F-43m BeSe(110) on Ima2 Ca2Al2O5(010) / r2SCAN+rVV10 / ideal work of separation (W_sep) 1.67 J/m2 / minimum atom–atom distance between film and substrate 1.50 Å / interface dipole potential 1.42 eV
hexagonal AlN(112̄0)/cubic Lu₂O₃(100) junction / r2SCAN+rVV10 / ideal work of separation (W_sep) 1.67 J/m2 / minimum atom–atom distance between film and substrate 1.71 Å / interface dipole potential 1.35 eV
Ni(001) deposited on rock salt-type MgO(001) / r2SCAN+rVV10 (remark: this method failed a lab check: a work of adhesion's change between two substrates) / separation work 1.06 J/m2 / min(W_sep, 2γ_metal) 1.06 J/m2 / wetting angle θ 130 degrees [experiment: Ni on MgO: work of adhesion 0.788 J/m² (liquid metal, sessile drop)]
hexagonal Nb₄AlC₃(0001)/orthorhombic BaGeO₃(001) junction / r2SCAN+rVV10 (remark: this method failed a lab check: work of separation) / ideal work of separation (W_sep) 1.08 J/m2